{"formula": "FeNi2Te4", "sg": "C2/m, no. 12", "case": "at 7.5 GPa", "xc": "DFT-r2SCAN", "maximum distance from Te to its first-shell neighbors [Å]": 2.646, "(V − V_0)/V_0 [%]": -7.004}
{"formula": "Cu2HfTe3", "sg": "C2/m, no. 12", "case": "-1.2% uniaxial strain along [100]", "xc": "DFT-HSE06", "maximum distance from Te to its first-shell neighbors [Å]": 3.077, "average lateral strain [%]": 0.235}